Calculated properties

crystal  space group  theory  result
monoclinic ZnPd$_2$La$_2$  C2/m  DFT-PBEsol  volume of the conventional unit cell 220.2 Å³; number of formula units Z 2; volume per atom 22.02 Å³
CsSrBr3  Cmcm  DFT-PBE  cell volume V 824.2 Å³; number of formula units Z 4
cubic zirconium nitride fluoride  F$\bar{4}$3m  PET-MAD-S 1.6 (machine-learned potential)  unit-cell volume 138.4 Å³; number of formula units Z 4
monoclinic TaHfSe$_4$  P2/m  optB86b-vdW  volume of the conventional unit cell 138.8 Å³; number of atoms in the cell 6
cubic AlPtTa  F$\bar{4}$3m  DFT-r2SCAN  unit cell volume (12 atoms) 219.7 Å³
orthorhombic PbCsPS$_4$  Pnma  r²SCAN+rVV10  volume of the conventional unit cell 772.2 Å³; number of atoms in the cell 28
trigonal Nb$_4$CN$_3$  P3m1  DFT (LDA)  volume of the conventional unit cell 170.4 Å³; number of formula units Z 2
tetragonal Pt$_5$SiSb$_2$  I4/mcm  DFT-r2SCAN  cell volume (Z = 4) 597.1 Å³